crystal	symmetry	system	method	remark	result
Sc3AsS2Se4	No. 8	[010] axis strained uniaxially by +2.25%	rVV10	-	strain-induced change in total energy 3.344 meV per atom; applied uniaxial stress (σ > 0 for tension) 2.010 GPa
K3EuP2O8	No. 11	-	DFT (r2SCAN)	-	n-type DOS effective mass 8.3 m₀; conduction band effective density of states Nc at 300 K 6e+20 cm^-3; gap to the next-higher conduction band in the same spin channel 0.00 eV; ΔE from CBM to opposite-spin CBM 3.94 eV; mh* 11 m₀; m*_DOS,h 11 m₀
NbAsP	P4/nmm	-	DFT (r2SCAN)	-	ρ(300 K) 47.0 μΩ-cm
Te substituting for Ge or Si at the PtSi(110)/Si0.5Ge0.5(111) interface	-	1.25 x 10^14 cm^-2	DFT (r2SCAN)	a nearly equal site gives another shift; a lone dopant may differ; an idealized interface; this method failed its lab check	E(Ge site, bulk Si0.5Ge0.5) − E(main interface site) 1.85 eV; relative energy (Si-site substitution in the 6th Si0.5Ge0.5 atomic layer vs. main interfacial site) 1.65 eV; solute energy measured from the principal interface site (substitutional for Si, third Si0.5Ge0.5 atomic plane) 0.71 eV; ΔE vs. main interface site (Si site, Si0.5Ge0.5 atomic layer 1) 0.20 eV; ΔE vs. main interface site (Ge site, Si0.5Ge0.5 atomic layer 1) 0.00 eV; ΔE vs. main interface site (Si site, PtSi atomic layer 1) 0.17 eV
RuGdSr2O6	No. 12	-	DFT (r2SCAN)	-	Gd 5d PDOS per atom integrated over occupied states 1.3; centroid of the occupied Gd 5d PDOS (E_VBM = 0) -3.08 eV; Gd 4f PDOS per atom integrated over occupied states 7.1; centroid of the occupied Gd 4f PDOS (E_VBM = 0) -2.41 eV; Ru 4d PDOS per atom integrated over occupied states 5.5; centroid of the occupied Ru 4d PDOS (E_VBM = 0) -4.17 eV
Ir5Mn	-	(010)-oriented film, thickness ≈ 11 Å, Pt substituted for the outermost Ir	hybrid DFT (HSE06)	-	magnetic moment per atom 0.61 μ_B/atom
B20 RuGe	-	[001] axis strained uniaxially by -3%	DFT (LDA)	-	lowest zone-center optical phonon frequency (negative if imaginary) 112.7 cm^-1
AlIn2P3(116) slab	No. 119	AlIn2P3 termination above AlIn2P3, from the bulk band edges	DFT (r2SCAN)	-	surface ionization potential (IP) 5.49 eV
Y2Tl2Te3S	No. 156	-	r2SCAN+rVV10	-	average volume per atom 31.8 Å^3/atom
Tl3F4	No. 166	-	DFT (r2SCAN)	-	electron effective mass in the ab plane 1.8 m₀; electron effective mass me* along the c direction 3.0 m₀
tetragonal CuInSe2(110) on chalcopyrite CuAlTe2(110), lattice match 3	-	-	hybrid DFT (HSE06)	this method missed its lab check	hole barrier from CuInSe2 into CuAlTe2 -0.16 eV; electron barrier from CuAlTe2 into CuInSe2 -1.53 eV
C6H22Cl7N4Rh	No. 15	-	r2SCAN+rVV10	-	electron effective mass me* along the c direction 0.89 m₀; effective mass of electrons along the crystallographic b axis 1.6 m₀; effective mass of electrons normal to the (100) plane 31 m₀
C26H22CuN4O10	No. 2	-	r2SCAN+rVV10	-	site-projected magnetic moment of Cu 0.68 Bohr magnetons
SnSr2GeTe4	No. 10	-	r2SCAN+rVV10	-	incompressibility 42 GPa
amorphous germanium-oxygen (33.3 at.% Ge and 66.7 at.% O)	-	Ti atom occupying a Ge site	hybrid DFT (HSE06)	this method missed its lab check; a learned potential made the glass; only 3 of 6 sites gave a value	σ of the vertical level E − EV over sites, q = -2 → -1 0.35 eV
Al3Hf2Ge2	No. 12	-	DFT (r2SCAN)	-	formation energy from the elements -0.37 eV atom⁻¹
ZB InP	-	In on the P site	r2SCAN+rVV10 with HSE06 band edges	-	unpaired-spin count for q = +2 0.00; unpaired-spin count for q = +1 1; unpaired-spin count for q = 0 0.00; unpaired-spin count for q = -1 1
Fe2ReSi3	No. 65	-	DFT (LDA)	-	electronic density of states near the Fermi level (within about 0.2 eV) 0.757 states/eV per atom; near-EF spin polarization -31.54 %; GH 99.90 GPa; Young's modulus (Voigt–Reuss–Hill average) 257.5 GPa; max. atomic spin moment ms 1.359 Bohr magnetons; MCA energy (positive for easy-axis anisotropy) -0.309 meV per atom
Al2CuLiTe4	No. 82	-	r2SCAN+rVV10	-	modulus of rigidity (G) 20 GPa; Young's modulus E 52 GPa
KBa4Be4Nb2O18B4ICl2	No. 102	-	DFT (r2SCAN)	-	average volume per atom 14.9 Å^3/atom
tetragonal PdO	-	-	DFT (r2SCAN)	-	average on-site force constant of Pd 320 N/m; average on-site force constant of O 254 N/m
X2-Lu2SiO5	No. 15	Zr atom occupying a Lu lattice site, 8f site at (0.14, 0.12, 0.84)	r2SCAN with HSE06 band edges	-	unpaired-spin count for q = +1 0.00; unpaired-spin count for q = 0 1; unpaired-spin count for q = -1 2
amorphous Si68Zn32 oxide	-	-	r2SCAN+rVV10	a learned potential made the glass	density ρ 2.963 g cm⁻³; elastic modulus 62.047 GPa; ⟨CN_cation⟩ 3.964; average nearest-neighbor bond length 1.730 angstrom; per-atom formation energy -2.610 eV atom⁻¹
Sc2Te2Se	C2/c	-	hybrid DFT (HSE06)	-	theoretical minimum direct energy gap 1.17 eV; theoretical band-gap energy (incl. SOC) 0.92 eV